{"compound": "iron tetraboride", "space_group": "P63/mmc", "method": "r²SCAN", "formation enthalpy [eV atom⁻¹]": -0.05}
{"compound": "Hf2GeO6", "space_group": "P42/mnm", "method": "HSE", "formation enthalpy [eV atom⁻¹]": -2.91}
{"compound": "ordered Mg0.25Zn0.75ZrRh", "space_group": "I4mm", "method": "HSE", "formation enthalpy [eV atom⁻¹]": -0.63}
{"compound": "Gd2H2Br3Cl", "space_group": "P3m1", "method": "r2SCAN+rVV10", "formation enthalpy [eV atom⁻¹]": -1.82}
{"compound": "cobalt monoselenide", "space_group": "R-3m", "method": "rVV10", "formation enthalpy [eV atom⁻¹]": -0.15, "experiment": "CoSe (P63/mmc): formation enthalpy = -14.6 kcal/mol (298 K)"}
{"compound": "EuTeO4", "space_group": "P2", "method": "r²SCAN", "formation enthalpy [eV atom⁻¹]": -1.97}
{"compound": "ErBiO3", "space_group": "Ibca", "system": "no spin", "method": "r²SCAN", "formation enthalpy [eV atom⁻¹]": -2.55}
{"compound": "Ti3NbP5", "space_group": "P21/m", "method": "r2SCAN+rVV10", "formation enthalpy [eV atom⁻¹]": -1.07}